InNi$_{2}$Te [Pbcm] | DFT-r2SCAN | permittivity at 633 nm (ε1): -3.3 | permittivity at 633 nm (ε2): 17
Ga$_{4}$Ir$_{2}$RhSr [R$\bar{3}$m] | DFT-r2SCAN | permittivity at 633 nm (ε1): 2.0 | permittivity at 633 nm (ε2): 21
Al$_{2}$Pt$_{2}$Y [I4/mmm] | DFT-r2SCAN | permittivity at 633 nm (ε1): -12 | permittivity at 633 nm (ε2): 11
Ca$_{3}$Si$_{2}$Zn$_{2}$ [C2/m] | DFT-r2SCAN | permittivity at 633 nm (ε1): 6.9 | permittivity at 633 nm (ε2): 20
Al$_{3}$GaPd$_{2}$Sc$_{2}$ [Cm] | DFT-r2SCAN | permittivity at 633 nm (ε1): -2.9 | permittivity at 633 nm (ε2): 20
Ga$_{3}$RhSc$_{2}$ [Fmmm] | DFT-r2SCAN | permittivity at 633 nm (ε1): -0.24 | permittivity at 633 nm (ε2): 21
Ag$_{5}$Ca$_{2}$Mg$_{5}$ [Pmmm] | DFT-r2SCAN | permittivity at 633 nm (ε1): -14 | permittivity at 633 nm (ε2): 6.1
CuAgAuZn3 [P21/m] | DFT-r2SCAN | permittivity at 633 nm (ε1): -22 | permittivity at 633 nm (ε2): 13
IrLa$_{2}$Sn$_{3}$ [Cm] | DFT-r2SCAN | permittivity at 633 nm (ε1): 1.8 | permittivity at 633 nm (ε2): 21
AlMn$_{2}$ [Cmcm] | DFT-r2SCAN | permittivity at 633 nm (ε1): 1.2 | permittivity at 633 nm (ε2): 19
Ag$_{7}$Al$_{3}$ [Pm] | DFT-r2SCAN | permittivity at 633 nm (ε1): -16 | permittivity at 633 nm (ε2): 14
La2Pt6As [C2/m] | DFT-r2SCAN | permittivity at 633 nm (ε1): -0.88 | permittivity at 633 nm (ε2): 20
Ga$_{3}$Ni$_{4}$Pt [Pmma] | DFT-r2SCAN | permittivity at 633 nm (ε1): -7.1 | permittivity at 633 nm (ε2): 17
La2Pd4Sn3Ge [P-4m2] | DFT-r2SCAN | permittivity at 633 nm (ε1): -5.0 | permittivity at 633 nm (ε2): 14
Co$_{2}$KS$_{2}$ [I4/mmm] | DFT-r2SCAN | permittivity at 633 nm (ε1): 6.2 | permittivity at 633 nm (ε2): 3.2
Ag$_{4}$CuZn$_{5}$ [P4/mmm] | DFT-r2SCAN | permittivity at 633 nm (ε1): -11 | permittivity at 633 nm (ε2): 5.8
Al$_{2}$BaSr [Amm2] | DFT-r2SCAN | permittivity at 633 nm (ε1): 0.08 | permittivity at 633 nm (ε2): 10
CoLa$_{5}$Si$_{2}$ [Pbam] | DFT-r2SCAN | permittivity at 633 nm (ε1): 3.4 | permittivity at 633 nm (ε2): 21
Ga$_{3}$Pt$_{2}$Zn [Pmc2$_{1}$] | DFT-r2SCAN | permittivity at 633 nm (ε1): 3.1 | permittivity at 633 nm (ε2): 21
YAgIn [P63/mmc] | DFT-r2SCAN | permittivity at 633 nm (ε1): -6.0 | permittivity at 633 nm (ε2): 12
BaIr5Si3 [Cmcm] | DFT-r2SCAN | permittivity at 633 nm (ε1): 2.0 | permittivity at 633 nm (ε2): 17
Pt$_{6}$YZn [P4/mmm] | DFT-r2SCAN | permittivity at 633 nm (ε1): 6.0 | permittivity at 633 nm (ε2): 21
La$_{6}$RhZn$_{5}$ [Immm] | DFT-r2SCAN | permittivity at 633 nm (ε1): -2.4 | permittivity at 633 nm (ε2): 21
GaNiPtTi [F$\bar{4}$3m] | DFT-r2SCAN | permittivity at 633 nm (ε1): 13 | permittivity at 633 nm (ε2): 16